First-principles data

Formula & Space group & Functional & Result \\
\hline
Tm$_{3}$Ir & Pnma, No. 62 & r2SCAN meta-GGA & unscreened intraband plasma energy 2.13 eV; smallest eigenvalue of the unscreened plasma frequency tensor 2.00 eV; ħω of the lowest plasmon 13.76 eV; −ε$_{1}$/ε$_{2}$ at 633 nm 0.01; solar absorptance of an opaque sample 46 %; daylight transmittance of a 10 nm film 30 % \\
BiGaO$_{3}$ & R$\bar{3}$, No. 148 & r²SCAN+rVV10 & elastic stiffness constant C$_{15}$ 7.9 GPa \\
C13H15Cl4N3O2Sn & P-1 & r²SCAN+rVV10 & formation enthalpy -0.4 eV per atom \\
CaRuBN & P4/nmm, No. 129 & r2SCAN meta-GGA & unscreened intraband plasma energy 5.23 eV; smallest eigenvalue of the unscreened plasma frequency tensor 0.91 eV; ħω of the lowest plasmon 12.49 eV; −ε$_{1}$/ε$_{2}$ at 633 nm 0.10; solar absorptance of an opaque sample 39 % \\